Simulation summary

We ran r2SCAN, of the electrons alone, at long wavelengths on CsAlS2 (C2/c) and found that its optical birefringence is 0.136 and its refractive index n is 1.833.